Calculations on the Ti-Ru-Ni-Al compound Ti2Ru3Ni2Al3 (P4mm) with PET-OMat-S (machine-learned potential) yield a formation energy per atom of -0.7 eV atom⁻¹.
With r2SCAN, we obtain for the (11-22) face of TaMo3N6 (tantalum molybdenum nitride) (P63/mcm) a vacuum work function of 4.4 eV.